r²SCAN+rVV10 gives Ag₂SrSiTe₄ (space group I222) a N(E_F) including spin-orbit coupling of 0.02 per eV per atom.

DFT (r2SCAN) gives intermetallic La₂IrPt₃Sn₄ (space group P4̄m2) a N(E_F) including spin-orbit coupling of 0.55 per eV per atom.

r²SCAN+rVV10 predicts that Ba2MgIn2Sb4 (space group C2/m) has a N(E_F) including spin-orbit coupling of 0.22 per eV per atom.

DFT (r2SCAN) gives intermetallic Zr₃Ir₂PtAl₃ (space group P6̄2m) a N(E_F) including spin-orbit coupling of 0.44 per eV per atom and a cohesive energy including spin-orbit coupling of 6.11 eV/atom.